Calculated properties

| compound | space group | case | theory | remark | result |
|---|---|---|---|---|---|
| monoclinic BiSe$_{2}$ | C2/m, #12 | bromine on the selenium site, 4i Wyckoff site with reduced coordinates (0.35, 0, 0.39) | r2SCAN+rVV10 with HSE06 band edges | - | transition level above valence band (+1/0) 1.03 eV; transition level below conduction band (+1/0) 0.00 eV |
| tetragonal Ga$_{2}$SiS | I$\bar{4}$2d, #122 | vacancy on the sulfur sublattice | HSE06 hybrid DFT | further charges may be stable | transition level above valence band (+2/0) 0.63 eV; transition level below conduction band (+2/0) 1.48 eV; transition level above valence band (0/-2) 1.30 eV; transition level below conduction band (0/-2) 0.81 eV |
| trigonal BaSr$_{2}$O$_{3}$ | P$\bar{3}$m1, #164 | gadolinium on the strontium site | r2SCAN with HSE06 band edges | further charges may be stable; 4f levels left out | transition level above valence band (+1/0) 4.14 eV; transition level below conduction band (+1/0) 0.01 eV |
| inverse spinel MgGa$_{2}$O$_{4}$ | Imma, #74 | magnesium-on-gallium antisite, site at 0 0 0, multiplicity 4, Wyckoff letter a | HSE06 hybrid DFT | further charges may be stable | transition level above valence band (0/-1) 0.71 eV; transition level below conduction band (0/-1) 3.84 eV |
| Ag2CdGeTe3Se | Cm | Pr on Cd's site | HSE06 hybrid DFT | 4f levels left out | transition level above valence band (+1/0) 0.63 eV; transition level below conduction band (+1/0) 0.01 eV |
| LaSb5O12 | R-3m | S on O's site, site 18h at 0.13 0.87 0.72 | HSE06 hybrid DFT | - | transition level above valence band (+4/0) 1.34 eV; transition level below conduction band (+4/0) 3.36 eV |
| orthorhombic ordered Sn$_{0.5}$Ge$_{0.5}$O$_{2}$ | Cmmm, #65 | germanium-on-tin antisite | HSE06 hybrid DFT | - | transition level above valence band (+1/0) 0.33 eV; transition level below conduction band (+1/0) 2.64 eV |
| ordered Hf$_{0.5}$Zr$_{0.5}$O$_{2}$ | Pc, #7 | complex formed by strontium on the hafnium site and tantalum on the hafnium site, chemically ordered alloy | HSE06 hybrid DFT | some electrons of Sr_Hf–Ta_Hf(-5) may be the host's own; Sr_Hf–Ta_Hf(-5) may not be converged; Sr_Hf–Ta_Hf(-6) can rearrange into a lower defect; some electrons of Sr_Hf–Ta_Hf(-6) may be the host's own; Sr_Hf–Ta_Hf(-6) may not be converged | transition level above valence band (-5/-6) 5.54 eV; transition level below conduction band (-5/-6) 0.05 eV |
| Y3TaO7 | C2221 | interstitial H | r2SCAN with HSE06 band edges | - | transition level above valence band (+1/-1) 3.20 eV; transition level below conduction band (+1/-1) 1.95 eV |
| brannerite-type ZnV$_{2}$O$_{6}$ | C2/m, #12 | chlorine on the oxygen site, 4i Wyckoff site with reduced coordinates (0.35, 0, 0.89) | HSE06 hybrid DFT | - | transition level above valence band (+1/0) 2.10 eV; transition level below conduction band (+1/0) 1.72 eV |
| rhombohedral Sc$_{6}$MoO$_{12}$ | R$\bar{3}$, #148 | native scandium interstitial | r2SCAN with HSE06 band edges | further charges may be stable | transition level above valence band (+3/+2) 3.00 eV; transition level below conduction band (+3/+2) 0.80 eV; transition level above valence band (+2/+1) 3.57 eV |
| orthorhombic Rb$_{2}$Mg$_{5}$As$_{4}$ | Cmcm, #63 | vacancy on the magnesium sublattice, 4c site (0, 0.01, 0.25) | r2SCAN+rVV10 with HSE06 band edges | - | transition level above valence band (-1/-2) 1.15 eV; transition level below conduction band (-1/-2) 0.96 eV |
| monoclinic Ca$_{2}$BiF | P2$_{1}$/c, #14 | oxygen on the fluorine site | HSE06 hybrid DFT | further charges may be stable | transition level above valence band (0/-1) 0.02 eV; transition level below conduction band (0/-1) 1.54 eV |
| monoclinic AgMgGaSe$_{3}$ | Cm, #8 | vacancy on the gallium sublattice | r2SCAN+rVV10 with HSE06 band edges | further charges may be stable | transition level above valence band (+1/-1) 0.24 eV; transition level below conduction band (+1/-1) 1.06 eV |
| Ba2MgAs2 | Cmc21 | C on As's site, site 4a at 0 0.17 0.71 | r2SCAN+rVV10 with HSE06 band edges | - | transition level above valence band (+1/0) 0.05 eV; transition level below conduction band (+1/0) 1.41 eV; transition level above valence band (0/-1) 0.87 eV; transition level below conduction band (0/-1) 0.59 eV |
| orthorhombic CaMgGe | Pnma, #62 | hydrogen interstitial | DD-RSH-CAM | - | transition level above valence band (0/-1) 0.00 eV; transition level below conduction band (0/-1) 0.19 eV |